r2SCAN+rVV10 predicts that Ba3In2P4 (Pnnm) has an entropy of lattice vibrations at 50 K of 47.7 J/(mol K), an entropy of lattice vibrations at 100 K of 127.8 J/(mol K), an entropy of lattice vibrations at 200 K of 251.1 J/(mol K), an entropy of lattice vibrations at 298 K of 333.0 J/(mol K), an entropy of lattice vibrations at 600 K of 485.1 J/(mol K) and an entropy of lattice vibrations at 1000 K of 598.5 J/(mol K).
r2SCAN gives Ce3Cm5N8 (R-3m) an E above hull of 0.0 meV per atom, an atomization energy per atom of 5.94 eV/atom, a total density of states (TDOS) at E_F of 0.43 per eV per atom, a Sommerfeld parameter γ from the bare DOS at E_F of 1.21 ×10⁻⁴ k_B/K per atom, a mass density of 11.39 g/cm3 and a total magnetic moment of 0.00 μB per formula unit.
r2SCAN+rVV10 gives amorphous As42Se35Te23 (remark: a learned potential made the glass) a phonon contribution to the entropy at room temperature of 5.26 k_B per atom and a zero-point energy of 24.0 meV per atom.
r2SCAN predicts that La4Rh3Cu (Pmm2) has an E above hull of 24 meV per atom, an atomization energy per atom of 5.13 eV/atom, a total density of states (TDOS) at E_F of 0.62 per eV per atom, a Sommerfeld parameter γ from the bare DOS at E_F of 11.76 mJ/(mol K²) and a mass density of 8.04 g/cm3.
r2SCAN predicts that amorphous Fe64Ni21B15 (remark: a learned potential made the glass) has a phonon contribution to the entropy at room temperature of 3.20 k_B per atom and a zero-point energy of 44.9 meV per atom.
r2SCAN predicts that ordered RuAl0.75Ga0.25 (Im-3m) has a direction-averaged CLTE at room temperature of 8.140 ×10⁻⁶ K⁻¹, a mode-averaged Grüneisen parameter at room temperature of 1.917, an isobaric heat capacity at room temperature of 46.58 J/(mol K) and a 298.15 K entropy of 53.38 J/(mol K).
PBEsol+DMFT gives an isolated sheet of V2CS2 (P-3m1) (1 layer thick) a γ of 4.280 mJ/(mol K²).
r2SCAN+rVV10 gives MnSbSe2Br (Pnma) an entropy of lattice vibrations at 50 K of 33.0 J/(mol K), an entropy of lattice vibrations at 100 K of 86.0 J/(mol K), an entropy of lattice vibrations at 200 K of 160.0 J/(mol K), an entropy of lattice vibrations at 298 K of 207.5 J/(mol K), an entropy of lattice vibrations at 600 K of 293.0 J/(mol K) and an entropy of lattice vibrations at 1000 K of 356.5 J/(mol K).
PBEsol+DMFT predicts that a sheet of VSe2 (P-6m2) (2 layers) has a γ of 14.751 mJ/(mol K²).
r2SCAN gives Sr2Au5Al (I4mm) an E above hull of 83 meV per atom, an atomization energy per atom of 3.68 eV/atom, a total density of states (TDOS) at E_F of 0.43 per eV per atom, a Sommerfeld parameter γ from the bare DOS at E_F of 8.16 mJ/(mol K²), a mass density of 9.88 g/cm3 and an energy of formation including the spin-orbit interaction of -0.634 eV/atom.
r2SCAN gives LuIrGe (Pnma) an E above hull of 0.0 meV per atom, an atomization energy per atom of 6.13 eV/atom, a total density of states (TDOS) at E_F of 0.28 per eV per atom, a Sommerfeld parameter γ from the bare DOS at E_F of 1.95 mJ/(mol K²), a mass density of 13.7 g/cm3 and an energy of formation including the spin-orbit interaction of -1.013 eV/atom.
PET-OMAD-S (machine-learned potential) gives Rh2Ir (Immm) a lowest optical phonon frequency at Γ (imaginary shown as negative) of 150.4 1/cm, a direction-averaged CLTE at room temperature of 6.772 ×10⁻⁶ K⁻¹, a mode-averaged Grüneisen parameter at room temperature of 2.200, an isobaric heat capacity at room temperature of 71.52 J/(mol K) and a 298.15 K entropy of 93.63 J/(mol K).
r2SCAN gives HfTiGe (P-62m) an E above hull of 0.0 meV per atom, an atomization energy per atom of 5.73 eV/atom, a total density of states (TDOS) at E_F of 0.45 per eV per atom, a Sommerfeld parameter γ from the bare DOS at E_F of 3.18 mJ/(mol K²), a mass density of 9.37 g/cm3 and an energy of formation including the spin-orbit interaction of -0.751 eV/atom.
PBEsol+DMFT predicts that Ni6PtPd (Fm-3m) has a γ of 126.40 mJ/(mol K²).
r2SCAN, quasi-harmonic to first order, at constant pressure, with the electrons' part, if any predicts that FeAl4N5 (I-4) has a heat capacity at constant pressure at room temperature (r2SCAN) of 159 J/(mol K).
r2SCAN+rVV10 gives amorphous 82Ta2O5-18Al2O3 (mol%) (remark: a learned potential made the glass) a phonon contribution to the entropy at room temperature of 2.35 k_B per atom and a zero-point energy of 74.6 meV per atom.
r2SCAN+rVV10 predicts that Tl2Cr2GeTe6 (C2/m) has an E above hull of 45 meV per atom, an atomization energy per atom of 3.15 eV/atom, a total density of states (TDOS) at E_F of 0.29 per eV per atom, a Sommerfeld parameter γ from the bare DOS at E_F of 7.6 mJ/(mol K²), a mass density of 6.93 g/cm3 and an energy of formation including the spin-orbit interaction of -0.284 eV/atom.
PBEsol+DMFT gives BaCoSi2 (Pmmn) a γ of 6.528 mJ/(mol K²).
r2SCAN gives La8CoRhPd2 (P2/m) an E above hull of 88 meV per atom, an atomization energy per atom of 4.53 eV/atom, a total density of states (TDOS) at E_F of 0.81 per eV per atom, a Sommerfeld parameter γ from the bare DOS at E_F of 22.8 mJ/(mol K²) and a mass density of 6.53 g/cm3.
PBEsol+DMFT gives a (11-20) slab of CuO2Br (ca. 9 Å thick, in the ordered crystal's own setting, outermost Cu sites occupied by Ag) a γ of 12.080 mJ/(mol K²).
r2SCAN gives Mg3Au12Ga (P4/mmm) an E above hull of 43 meV per atom, an atomization energy per atom of 3.36 eV/atom, a total density of states (TDOS) at E_F of 0.30 per eV per atom, a Sommerfeld parameter γ from the bare DOS at E_F of 11.4 mJ/(mol K²), a mass density of 15.05 g/cm3 and an energy of formation including the spin-orbit interaction of -0.304 eV/atom.
r2SCAN predicts that BaPdGe2Si (I4mm) has an E above hull of 36 meV per atom, an atomization energy per atom of 4.26 eV/atom, a total density of states (TDOS) at E_F of 0.36 per eV per atom, a Sommerfeld parameter γ from the bare DOS at E_F of 4.30 mJ/(mol K²) and a mass density of 6.58 g/cm3.
r2SCAN+rVV10 gives amorphous 36.8La2O3-27.9PbO-25HfO2-10.3Bi2O3 (mol%) (remark: a learned potential made the glass) a phonon contribution to the entropy at room temperature of 3.31 k_B per atom and a zero-point energy of 49.6 meV per atom.
r2SCAN+U, quasi-harmonic to first order, at constant pressure, with the electrons' part, if any gives BaCuO2 (P42/mmc) a r2SCAN+U isobaric heat capacity at room temperature of 88.8 J/(mol K).